DFT results

At the r²SCAN+rVV10 level, amorphous Ta83Hf11Ti6 oxide (remark: a learned potential made the glass) shows a vibrational entropy at 300 K of 2.44 k_B per atom and a zero-point energy of 71.7 meV/atom.
According to r²SCAN, Ca2BiNbO6 [Cmc21] has an isochoric heat capacity (50 K) of 42 J/(mol K), an isochoric heat capacity (100 K) of 98 J/(mol K), an isochoric heat capacity (200 K) of 168 J/(mol K), an isochoric heat capacity (298 K) of 200 J/(mol K), an isochoric heat capacity (600 K) of 234 J/(mol K) and an isochoric heat capacity (1000 K) of 243 J/(mol K).
According to PET-OMat, harmonic, at constant volume, on a structure that the potential relaxed and DFT didn't, O6 Ru1 Y2 Zn1 [P2_1/m] has a harmonic heat capacity at 298 K by a learned potential of 201 J/(mol K).
At the r²SCAN level, Al5 Ge1 [Cmmm] shows an energy above hull of 105 meV/atom, a cohesive energy of 3.54 eV/atom, a states at Fermi level of 0.37 per eV per atom, an unenhanced Sommerfeld coefficient of 5.16 mJ/(mol K²) and a density of 3.54 g/cm³.
At the r²SCAN level, Fe1 Ga3 Ge2 Zr3 [P-62m] shows an energy above hull of 110 meV/atom, a cohesive energy of 4.75 eV/atom, a states at Fermi level of 0.53 per eV per atom, an unenhanced Sommerfeld coefficient of 11.34 mJ/(mol K²) and a density of 7.45 g/cm³.
At the PBEsol+DMFT level, As2 Co1 Fe3 La2 N2 [Cm] shows an electronic heat capacity coefficient γ of 31.34 mJ/(mol K²).
According to PBEsol+DMFT, Ti2V2CN3 [Cmmm] has an electronic heat capacity coefficient γ of 15.560 mJ/(mol K²).
According to PBEsol+DMFT, Ag1 V1 Zn2 [P4/mmm] has an electronic heat capacity coefficient γ of 8.800 mJ/(mol K²).